Computed values

crystal, symmetry, method, result
tetragonal titanium nickelide, #139, r2SCAN, volume of the unit cell 428.8 Å³; number of atoms in the cell 32
rhombohedral Ta₃Mo₂, #166, r2SCAN, volume of the unit cell (hexagonal axes) 253.9 Å³; number of formula units Z 3; volume per atom 16.93 Å³
cubic Cs₂RbInF₆, #225, LDA, volume of the unit cell 783.1 Å³; number of atoms in the cell 40; volume per atom 19.58 Å³
wurtzite-stannite Cu2ZnGeS4, Pmn21, PET-OMat-S (machine-learned potential), volume of the unit cell (Z = 2) 304.6 Å³
Li3H3N2, Pm, PET-OMat-S (machine-learned potential), volume of the unit cell (Z = 1) 66.22 Å³
orthorhombic CZSiS, #31, PBEsol, volume of the unit cell 282.7 Å³; number of atoms in the cell 16; volume per atom 17.67 Å³
tetragonal strontium hydride chloride, #129, r2SCAN, volume of the unit cell (Z = 2) 117.4 Å³; volume per atom 19.57 Å³
NiPS, P3m1, rVV10, volume of the unit cell (Z = 1) 47.21 Å³